DFT results

r2SCAN+U predicts that CoInF5 (space group C2/c) has a vibrational free energy (50 K) of 48 meV/atom, a vibrational free energy (100 K) of 46 meV/atom, a vibrational free energy (200 K) of 32 meV/atom, a vibrational free energy (298 K) of 9 meV/atom, a vibrational free energy (600 K) of -100 meV/atom and a vibrational free energy (1000 K) of -303 meV/atom.
r2SCAN gives RhSnTb (space group P-62m, hexagonal) a resistivity times mean free path along worst axis of 26.4 ×10⁻¹⁶ Ω m².
r2SCAN predicts that Mg2O6SbSc (space group R3, rhombohedral) has a largest longitudinal e of 0.19 C/m², a largest longitudinal d of 1.1 pC/N, a largest shear d of 2.7 pC/N, a size of hydrostatic d of 1.3 pC/N, a largest longitudinal g of 10.9 mV m/N and a largest thickness coupling k2 of 0.1 %.
r2SCAN+U+rVV10 shifted to the HSE06 gap predicts that Cl6CoMnTl (space group P1, triclinic) has a refractive index at long wavelengths of 2.24, an electronic permittivity of 5.00, a refractive index at 589 nm of 2.02, a birefringence at long wavelengths of 0.364, a birefringence at 589 nm of 0.455 and an onset of direct absorption at 1 per μm of 1.21 eV.